Calculations on S₆TiZr₂ in P-31c, No. 163 with r2SCAN+rVV10 yield a volume of the unit cell (Z = 2) of 389.4 Å³ and a volume per atom of 21.63 Å³. With HSE, we obtain for PdV₂ in P4/nmm, No. 129 a unit cell volume (6 atoms) of 81.94 Å³. With WC, we obtain for beta-Ge₂Mo in I4/mmm, No. 139 a unit cell volume (6 atoms) of 89.64 Å³ and a volume per atom of 14.94 Å³. Calculations on P₂SeTe₂ in C2/m, No. 12 with PET-OMAD-S+D3(BJ) (machine-learned potential) yield a conventional cell volume (10 atoms) of 219.7 Å³. With r²SCAN, we obtain for GePb₃S₂SeTe in I4mm, No. 107 a unit-cell volume of 913.6 Å³ and a number of atoms in the cell of 32. Calculations on OPoSr₂ in P4/nmm, No. 129 with mBEEF yield a unit-cell volume (Z = 2) of 230.5 Å³. Calculations on ordered Ta₀.₅Nb₀.₅S₂ in Pm, No. 6 with r2SCAN+rVV10 yield a volume of the unit cell of 118.3 Å³, a number of atoms in the cell of 6 and a volume per atom of 19.71 Å³. Calculations on NW in P6₃/mmc, No. 194 with GGA-PBE yield a volume of the unit cell of 82.62 Å³ and a number of atoms in the cell of 8. With r²SCAN, we obtain for Co₃Ga₂Nb₂ in R3m, No. 160 a unit cell volume (hexagonal axes, 21 atoms) of 293.8 Å³. Calculations on Ag₈Al in I4/mmm, No. 139 with SevenNet-l3i5 (machine-learned potential) yield a cell volume of 318.0 Å³ and a number of atoms in the cell of 18. With PET-MAD-S 1.6 (machine-learned potential), we obtain for CdPdSi in Fmmm, No. 69 a cell volume (24 atoms) of 407.9 Å³. With r²SCAN, we obtain for Cd₂Te₃Zn in C2, No. 5 a unit cell volume (24 atoms) of 788.5 Å³.